DFT results

At the SCAN level, CoGaGe (F-43m) shows a conventional cell volume of 172.3 Å³ and a number of formula units Z of 4. At the rigid-ion Morse (force field) level, MgZn2NiO4 (Cmmm) shows a conventional cell volume (Z = 2) of 147.3 Å³ and a volume per atom of 9.206 Å³. At the r2SCAN+rVV10 level, InAlSbAs (R3m) shows a conventional cell volume (hexagonal axes) of 342.5 Å³, a number of formula units Z of 3 and a volume per atom of 28.54 Å³. According to DFT-LDA, AgGaCl3Br (P1) has a conventional cell volume (6 atoms) of 155.3 Å³. According to optPBE-vdW, Cs2SrPb2Se4 (C2/m) has a conventional cell volume (18 atoms) of 679.8 Å³. According to DFT (PBEsol), Pb2ScNbO6 (P4/mmm) has a conventional cell volume (Z = 1) of 132.9 Å³ and a volume per atom of 13.29 Å³. At the DFT (PBEsol) level, SrCaAu2Si2 (P-3m1) shows a conventional cell volume of 137.2 Å³ and a number of atoms in the cell of 6. At the r2SCAN meta-GGA level, NaAg(NO2)2 (Pmm2) shows a conventional cell volume (8 atoms) of 106.7 Å³ and a volume per atom of 13.34 Å³. According to r2SCAN0, MgCu2-type ScAl2 has a conventional cell volume (Z = 8) of 429.4 Å³. According to PET-OMat-S (machine-learned potential), Sc7InN8 (C2/m) has a conventional cell volume of 374.8 Å³, a number of atoms in the cell of 32 and a volume per atom of 11.71 Å³. At the rMS-RPBEl level, beta-TeO3 shows a conventional cell volume (hexagonal axes) of 292.2 Å³, a number of formula units Z of 6 and a volume per atom of 12.18 Å³. At the r2SCAN meta-GGA level, PuMoB4 (Pbam) shows a conventional cell volume of 256.8 Å³, a number of atoms in the cell of 24 and a volume per atom of 10.70 Å³. According to GAM, AgInGeSe4 (I-4) has a conventional cell volume of 415.8 Å³ and a number of atoms in the cell of 14. According to r2SCAN meta-GGA, Cu2MgO4 (Cmcm) has a conventional cell volume of 255.9 Å³, a number of atoms in the cell of 28 and a volume per atom of 9.140 Å³. At the MACE-MPA-0 (machine-learned potential) level, K4BiVCl12 (R-3m) shows a conventional cell volume (hexagonal axes) of 1663 Å³, a number of formula units Z of 3 and a volume per atom of 30.80 Å³. According to r2SCAN meta-GGA, Ti3Mo2 (I4/mmm) has a conventional cell volume of 162.0 Å³, a number of atoms in the cell of 10 and a volume per atom of 16.20 Å³.